{"formula": "scheelite-type PbWO4", "sg": "I41/a", "xc": "vdW-DF3-opt2", "unit cell volume [Å³]": 361.9, "number of formula units Z": 4}
{"formula": "GaIn₃Te₆", "sg": "R3", "xc": "SevenNet-0 (machine-learned potential)", "unit cell volume (hexagonal axes) [Å³]": 967.4, "number of atoms in the cell": 30, "volume per atom [Å³]": 32.25}
{"formula": "Zn₄ZrY₃", "sg": "P4/mmm", "xc": "r2SCAN", "unit cell volume [Å³]": 171.8, "number of atoms in the cell": 8}
{"formula": "ScAl2N3", "sg": "P3m1", "xc": "PBE", "unit cell volume (6 atoms) [Å³]": 71.71}
{"formula": "ZnAu₂Cs", "sg": "R-3m", "xc": "r2SCAN", "unit cell volume (hexagonal axes, 12 atoms) [Å³]": 355.8}
{"formula": "RuTi₂Si", "sg": "Pmmn", "xc": "r2SCAN", "unit cell volume (8 atoms) [Å³]": 120.0}
{"formula": "beta-tin(IV) nitride", "sg": "P6₃/m", "xc": "PET-OMAD-S+D3(BJ) (machine-learned potential)", "unit cell volume (Z = 2) [Å³]": 228.2, "volume per atom [Å³]": 16.30}
{"formula": "NiIr₂VSi₄", "sg": "P4/mmm", "xc": "PBE", "unit cell volume (8 atoms) [Å³]": 101.9}